{"formula": "CsMgInAs2", "sg": "C2/m", "xc": "r2SCAN+rVV10", "hull distance [meV/atom]": 0.0, "E_coh per atom [eV atom⁻¹]": 2.94, "crystal density [g/cm³]": 4.39}
{"formula": "lanthanum orthoniobate", "sg": "P21/c", "xc": "r2SCANh", "net magnetic moment μ [Bohr magnetons per atom]": 0.00}
{"formula": "Ti3Nb2C4", "sg": "C2/m", "xc": "DFT (r2SCAN)", "mean Ti Bader volume [Å^3]": 8.6, "mean Nb Bader volume [Å^3]": 14.8, "mean C Bader volume [Å^3]": 12.4}
{"formula": "RbPb2NpI8", "sg": "P2/m", "xc": "r2SCAN+U", "mean net atomic charge of Rb from Bader analysis [e]": 0.83, "mean net atomic charge of Pb from Bader analysis [e]": 1.06, "mean net atomic charge of Np from Bader analysis [e]": 1.86, "mean net atomic charge of I from Bader analysis [e]": -0.60}
{"formula": "C11H12CoN2O4", "sg": "P-1", "xc": "r2SCAN+rVV10", "bulk modulus B_0 [GPa]": 18}
{"formula": "Ca2Rh12Si7", "sg": "P-6", "xc": "DFT (r2SCAN)", "volume per atom [A^3/atom]": 14.7}
{"formula": "rhodium orthovanadate", "sg": "Cmcm", "case": "temp. 300 K", "xc": "DFT (r2SCAN)", "phonon thermal conductivity [W/m·K]": 34, "monoisotopic lattice thermal conductivity [W/m·K]": 34, "phonon thermal conductivity κ_ph in grains of size 100 nm [W/m·K]": 15, "lattice thermal diffusivity [mm²/s]": 14, "C_V [MJ/(m³ K)]": 2.45, "anharmonic phonon linewidth as a percentage of phonon frequency (weighted by heat capacity)": 0.69}
{"formula": "WC-type molybdenum monocarbide", "xc": "DFT (r2SCAN)", "hyperbolic bandwidth [eV]": 0.02, "chroma C*": 5, "L* value": 75.6, "CIELAB a*": 1, "b*": -5, "smallest principal plasma frequency ħω_p [eV]": 3.76}
{"formula": "LaRu2Sn2", "sg": "I4/mmm", "xc": "DFT (r2SCAN)", "unsigned quadrupole coupling constant (QCC) of Ru [MHz]": 17.8, "highest nuclear quadrupole resonance frequency of ruthenium [MHz]": 5.34, "electric field gradient V_zz at Sn [×10²¹ V/m²]": 12.0, "asymmetry parameter of the electric field gradient at Sn": 0.00}
{"formula": "CdSn3Se4", "sg": "R-3m", "case": "neutral Sn-on-Se antisite (next to 6 Sn), 32-atom cell", "xc": "DFT (r2SCAN)", "mean radial displacement of the defect's first coordination shell (positive outward) [Å]": -0.030, "greatest distance moved by any host atom [Å]": 0.161}
{"formula": "P63/mmc Ti(10-11) on Pm-3m ScF3(110)", "xc": "r2SCAN+rVV10 with HSE06 band edges", "remark": "this method failed a lab check: a barrier's change between two metals on one substrate", "electron Schottky barrier [eV]": 1.66, "hole Schottky barrier [eV]": 7.13}
{"formula": "TiFe2Co5", "sg": "I4/mmm", "xc": "DFT (r2SCAN)", "electric field gradient V_zz at Ti [×10²¹ V/m²]": 0.05, "asymmetry parameter of the electric field gradient at Ti": 0.00, "unsigned quadrupole coupling constant (QCC) of Ti [MHz]": 0.303, "highest nuclear quadrupole resonance frequency of titanium [MHz]": 0.065, "electric field gradient V_zz at Fe [×10²¹ V/m²]": -0.09, "asymmetry parameter of the electric field gradient at Fe": 0.00}
{"formula": "Sc2SbTe", "sg": "R-3m", "xc": "r2SCAN+rVV10", "interband imaginary permittivity ε″ at 3 eV": 9.6, "interband imaginary permittivity ε″ at 5 eV": 7.5}
{"formula": "K2Ca2BiAs", "sg": "P4mm", "xc": "DFT (PBEsol)", "elastic tensor component C33 [GPa]": 33.08, "elastic tensor component C44 [GPa]": 6.39, "Voigt-Reuss-Hill Poisson ratio ν_VRH": 0.284, "speed of sound (longitudinal, polycrystalline) [km s⁻¹]": 3.146, "transverse acoustic velocity v_T in polycrystalline form [km s⁻¹]": 1.727, "Debye temperature from elastic constants [K]": 173.6}
{"formula": "Pd3P2Se6S2", "sg": "P-3m1", "case": "n-type conduction", "xc": "HSE06 with spin–orbit coupling", "thermopower S with 1e+18 carriers/cm³ at 600 K [μV K⁻¹]": -551, "thermopower S with 1e+19 carriers/cm³ at 600 K [μV K⁻¹]": -354, "thermopower S with 1e+20 carriers/cm³ at 600 K [μV K⁻¹]": -171, "thermopower S with 1e+21 carriers/cm³ at 600 K [μV K⁻¹]": -76}
{"formula": "MgTi", "sg": "P-6m2", "xc": "DFT (PBEsol)", "E_form [eV atom⁻¹]": 0.07}